Computed values

PET-OMAD-S (machine-learned potential) run on triclinic ordered MgAs0.5P3.5 (P1) finished: lowest zone-centre optic mode frequency (negative when imaginary) = 97.71 cm^-1